Calculated properties

crystal & space group & functional & result \\
\hline
MgO & - & r2SCAN & unit cell volume 73.82 Å³; number of atoms in the cell 8 \\
BiSbO4 & Pnna & r2SCAN & unit cell volume 323.0 Å³; number of atoms in the cell 24; volume per atom 13.46 Å³ \\
NiMoF6 & R-3 & r2SCAN & cell volume (hexagonal axes) 302.2 Å³; number of formula units Z 3 \\
SrSnSe2 & R-3m & PBEsol & volume of the unit cell (hexagonal axes) 341.4 Å³; number of atoms in the cell 12 \\
Ba$_2$HfOS$_3$ & Immm & r2SCAN & cell volume V 337.7 Å³; number of atoms in the cell 14 \\
ZrV$_2$O$_7$ & Pa$\bar{3}$ & HSE06 & volume of the conventional unit cell 701.2 Å³; number of atoms in the cell 40 \\
K3LiPr4Pd24O32 & Imm2 & r2SCAN & cell volume (128 atoms) 1583 Å³ \\
SnIBr & Pnma & r2SCAN & unit cell volume 441.5 Å³; number of atoms in the cell 12 \\
Mg3Ga4Al2Te12 & P1 & r2SCAN & unit cell volume (Z = 1) 731.6 Å³ \\
MnCu$_5$ & P2/m & PBE & cell volume V 74.52 Å³; number of atoms in the cell 6 \\
Ca$_4$SeS$_3$O$_{12}$ & Pm & MACE-MPA-0 (machine-learned potential) & unit-cell volume 289.2 Å³; number of formula units Z 1; volume per atom 14.46 Å³ \\
NaLi2LaCl6 & R3 & r2SCAN & cell volume V (hexagonal axes) 719.4 Å³; number of formula units Z 3 \\
TiTa$_3$N$_4$ & Pm$\bar{3}$m & r2SCAN & unit cell volume (8 atoms) 82.96 Å³; volume per atom 10.37 Å³ \\
Bi$_2$O$_2$Se & I4/mmm & LDA & volume of the conventional unit cell (10 atoms) 176.8 Å³ \\
Ca$_2$Zn$_6$Al & P$\bar{3}$m1 & r2SCAN & conventional cell volume (Z = 1) 166.2 Å³; volume per atom 18.47 Å³ \\
CsAlTi$_2$O$_6$ & C2/m & r2SCAN+rVV10 & unit cell volume (40 atoms) 552.4 Å³ \\
Nb$_5$V$_4$O$_{12}$ & Pm & r2SCAN+U & unit-cell volume 476.3 Å³; number of formula units Z 2 \\
ordered CdSe$_{0.2}$Te$_{0.8}$ & Cm & PET-MAD-S 1.6 (machine-learned potential) & unit-cell volume (20 atoms) 678.3 Å³ \\
LiYF4 & I41/a & RPBE & cell volume V (24 atoms) 310.3 Å³ \\
Ga$_2$SeS & P3m1 & r2SCAN+D3(BJ)-ATM & unit-cell volume 185.4 Å³; number of formula units Z 2 \\
C$_{18}$H$_{10}$O$_2$ & P2$_1$/c & r2SCAN+D3(BJ) & unit cell volume 587.5 Å³; number of formula units Z 2 \\
NiAl$_2$ & Cmmm & r2SCAN & cell volume 156.3 Å³; number of formula units Z 4; volume per atom 13.02 Å³ \\
C$_{14}$H$_{19}$NO$_4$ & P2$_1$ & r2SCAN+rVV10 & volume of the unit cell (76 atoms) 660.4 Å³ \\
ordered GaAs$_{0.4}$Sb$_{0.6}$ & R$\bar{3}$m & r2SCAN & unit cell volume (hexagonal axes, 30 atoms) 652.5 Å³ \\
CsIO$_3$ & Pmn2$_1$ & SOGGA & unit cell volume 193.2 Å³; number of formula units Z 2; volume per atom 19.32 Å³ \\
MgPbBi$_2$ & P4/mmm & PBEsol & unit cell volume 112.8 Å³; number of formula units Z 1; volume per atom 28.20 Å³ \\
wurtzite CdSe & P63mc & PBEsol & unit cell volume (Z = 2) 113.0 Å³ \\
LuGaO$_3$ & R3c & PBE & volume of the unit cell (hexagonal axes, Z = 6) 350.2 Å³ \\
Tb$_3$SnC & Pm$\bar{3}$m & r2SCAN & cell volume (Z = 1) 117.8 Å³; volume per atom 23.57 Å³ \\
Dy2MoO6 & C2/c & HSE06 & unit cell volume (Z = 8) 915.1 Å³ \\
Cs$_3$Sr$_2$SnBr$_9$ & P$\bar{3}$m1 & r2SCAN+rVV10 & cell volume (15 atoms) 610.1 Å³; volume per atom 40.67 Å³ \\
PbGe$_3$O$_8$ & P2 & r2SCAN & unit cell volume (Z = 1) 122.9 Å³ \\